DFT results

Q: What does r2SCAN give for Sr11As6O2 [P-4m2]?
A: The unit cell volume (19 atoms) is 559.5 Å³ and the volume per atom is 29.45 Å³.

Q: What does r²SCANh give for Ruddlesden-Popper Ca3Ti2O7?
A: The unit cell volume is 567.4 Å³, the number of atoms in the cell is 48 and the volume per atom is 11.82 Å³.

Q: What does r2SCAN give for KYS2 [R-3m]?
A: The unit cell volume (hexagonal axes, Z = 3) is 310.6 Å³.

Q: What does LDA give for ordered MgAs0.5P3.5 [P1]?
A: The unit cell volume (10 atoms) is 195.1 Å³.

Q: What does rVV10 give for Sn2As2STe4 [P-3m1]?
A: The unit cell volume is 265.8 Å³, the number of atoms in the cell is 9 and the volume per atom is 29.53 Å³.

Q: What does r²SCAN+D3(BJ)-ATM give for ThCu2Si2 [I4/mmm]?
A: The unit cell volume (Z = 2) is 163.5 Å³.

Task: estimate the r²SCAN+D3 result for szomolnokite (FeSO4·H2O) (remark: D3 may have made this false).
Answer: unit cell volume 357.5 Å³ and number of atoms in the cell 36

Q: What does r²SCANh give for Bi3GaTa12O36 [Cm]?
A: The unit cell volume (Z = 2) is 1328 Å³ and the volume per atom is 12.77 Å³.

Q: What does SG4 give for V2Ru3Zn [P4/mmm]?
A: The unit cell volume (6 atoms) is 79.09 Å³ and the volume per atom is 13.18 Å³.

Task: estimate the MACE-MPA-0 (machine-learned potential) result for KBa4Sb3O [I4/mcm].
Answer: unit cell volume 1311 Å³, number of atoms in the cell 36 and volume per atom 36.43 Å³

Task: estimate the HSE06 result for GeSi7 [Cm].
Answer: unit cell volume 326.7 Å³, number of formula units Z 2 and volume per atom 20.42 Å³

Q: What does LDA give for GeSiO4 [I-4]?
A: The unit cell volume is 177.5 Å³, the number of formula units Z is 2 and the volume per atom is 14.79 Å³.

Task: estimate the r2SCAN result for Pb4Cd2Se3S3 [C2].
Answer: unit cell volume 622.0 Å³, number of atoms in the cell 24 and volume per atom 25.92 Å³

Task: estimate the PBEsol result for L10 TiGa.
Answer: unit cell volume 30.19 Å³, number of atoms in the cell 2 and volume per atom 15.10 Å³

Q: What does r2SCAN give for TaVGeC [P-3m1]?
A: The unit cell volume (Z = 2) is 103.9 Å³ and the volume per atom is 12.99 Å³.

Task: estimate the PBEsol result for Al2W2O7 [C2/m].
Answer: unit cell volume (22 atoms) 238.3 Å³ and volume per atom 10.83 Å³